{"formula": "InAlP2", "sg": "P3m1", "case": "-0.75% uniaxial strain along [0001]", "xc": "PBEsol on HSE06 bands + SOC", "electron mobility at 300 K (mean over directions) [cm²/(V s)]": 153.2, "electron mobility at 300 K (along the stress) [cm²/(V s)]": 141.3, "electron mobility at 300 K (across the stress, on average) [cm²/(V s)]": 159.2, "hole mobility at 300 K (mean over directions) [cm²/(V s)]": 145.8, "hole mobility at 300 K (along the stress) [cm²/(V s)]": 80.04, "hole mobility at 300 K (across the stress, on average) [cm²/(V s)]": 178.7, "experiment": "Al0.5In0.5P (alloy, F-43m): electron mobility 400 cm²/(V s) (1e+17 carriers per cm³, 300 K, n-type, Se-doped)"}